DFT results

We ran PBE on Ra(IO₃)₂ (space group C2/c) and found that its V/N is 20.9 Å3/atom. We ran r2SCAN+rVV10 on Ti₅Se₄S₂Cl₈ (space group P-1) and found that its V/N is 26.1 Å3/atom. When Si₂Cl₃F (space group Cm) is calculated with an independent-particle absorption spectrum (r2SCAN+rVV10, shifted to HSE06's gap), the birefringence Δn at 589 nm is 0.449, the index of refraction n for 589 nm light is 1.93 and the calculated optical absorption edge minus bandgap is 0.12 eV. We ran r2SCAN+D4 on La₂TeI₂ (space group P-3m1) and found that its formation enthalpy is -1.75 eV atom⁻¹. When zinc phosphorus triselenide (Zn₂P₂Se₆) (space group P-31m) is calculated with an optimally tuned hybrid with spin-orbit coupling, the calculated band gap Eg is 2.27 eV. We ran PBE on La₂Lu₄O₉ (space group C2/m) and found that its calculated density is 8.64 g/cm3 and its cohesive energy per atom is 6.93 eV atom⁻¹. We ran HSE06 on ScGa(PO₄)₂ (space group I-4m2) and found that its calculated direct band gap is 5.22 eV. When Cr3O4 (space group I41/amd) is calculated with r2SCAN, the largest site-resolved magnetic moment is 2.96 μ_B, the magnetization is 0.00 T and the E(lowest non-FM order) − E(FM) is -44 meV per magnetic atom.